1. WSiO₄ (space group No. 109): DFT-PBEsol computed bandgap 0.25 eV
2. Y3MoO6 (space group R-3): r2SCAN+U Y root mean square displacement (1D RMSD) at 0 K 0.034 Å, Mo root mean square displacement (1D RMSD) at 0 K 0.032 Å, O root mean square displacement (1D RMSD) at 0 K 0.055 Å
3. Fm-3m Au(111) on Fm-3m CaO(100): r2SCAN+rVV10 with HSE06 band edges (remark: this method failed a lab check: a barrier's change between two metals on one substrate) n-type Schottky barrier height 3.86 eV, p-type Schottky barrier height 1.45 eV
4. Hf₃TiN₂ (space group No. 6): DFT-r2SCAN shear elastic modulus 108 GPa, Young's modulus 274 GPa
5. P-3m1 Pr2O2Se(01-11) on P-4m2 AlInP2(001) [zincblende (100)]: r2SCAN+rVV10 ideal work of separation 0.90 J m⁻², minimum distance across the interface d_min 2.17 Å, interface dipole barrier -0.72 eV
6. PrPdAl (space group No. 189): DFT-r2SCAN Bader volume averaged over Pr sites 20.9 Å^3, Bader volume averaged over Pd sites 27.7 Å^3, Bader volume averaged over Al sites 16.0 Å^3
7. RuIn₂ (space group No. 123): DFT-PBEsol bulk elastic modulus 118 GPa
8. Ba₂LaNbO₆ (space group No. 12), holes in the valence band: HSE06+SOC Seebeck coefficient at 900 K and a carrier concentration of 1e+18 cm⁻³ 866 μV/K, Seebeck coefficient at 900 K and a carrier concentration of 1e+19 cm⁻³ 667 μV/K, Seebeck coefficient at 900 K and a carrier concentration of 1e+20 cm⁻³ 469 μV/K, Seebeck coefficient at 900 K and a carrier concentration of 1e+21 cm⁻³ 273 μV/K
9. hcp aluminum: DFT-r2SCAN ρλ perpendicular to the c-axis 5.128 10⁻¹⁶ Ω m², ρ0 × λ (∥ c) 4.598 10⁻¹⁶ Ω m²
10. NbCoNiB2 (space group I-4m2): DFT-r2SCAN electric field gradient Vzz at Nb -4.15 ×10²¹ V/m², asymmetry parameter of the electric field gradient at Nb 0.00, Nb quadrupolar coupling constant CQ (absolute value) 32.1 MHz, highest nuclear quadrupole resonance frequency of niobium 5.35 MHz, electric field gradient Vzz at Co -0.02 ×10²¹ V/m², electric field gradient Vzz at Ni 1.80 ×10²¹ V/m²
11. BaAg₂S₂ (space group No. 139): DFT-r2SCAN Bader volume averaged over Ag sites 18.6 Å^3, Bader volume averaged over Ba sites 26.4 Å^3, Bader volume averaged over S sites 25.1 Å^3
12. Mg₃TiPd₂ (space group No. 227), double counting: fixed, kelvin: 600: PBEsol+DMFT at 600 K with a fixed double counting proportion of states on the magnetic ions at the poorer edge of the DMFT band gap, defined as 0 if the gap is absent or set by a broad band 0.00 %
13. TiIrNiGe (space group I-4m2): DFT-r2SCAN density of electronic states g(E) within roughly 0.2 eV on either side of the Fermi level 0.873 states/eV per atom, mean magnitude of the group velocity on the Fermi surface 2.210 10⁵ m/s
14. In₄Sn₃O₁₂(001) [P-1]/BeO₂H₂(101) [P2₁2₁2₁] junction: r2SCAN+rVV10 ideal work of separation 1.02 J m⁻², minimum distance across the interface d_min 1.60 Å, interface dipole barrier 0.37 eV
15. Cs4InBr7 (space group C2): r2SCAN+rVV10 Cs 5p PDOS per atom integrated over occupied states 6.0, DOS-weighted average of E − E_VBM over occupied Cs 5p states -7.02 eV, In 5s PDOS per atom integrated over occupied states 0.9, DOS-weighted average of E − E_VBM over occupied In 5s states -6.21 eV, In 5p PDOS per atom integrated over occupied states 1.5, Br 4p PDOS per atom integrated over occupied states 5.6
16. Sc2Ru3Al (space group P63/mmc): DFT-r2SCAN reflectance at 450 nm 61 %, reflectance at 550 nm 60 %, reflectance at 633 nm 60 %, reflectance at 650 nm 59 %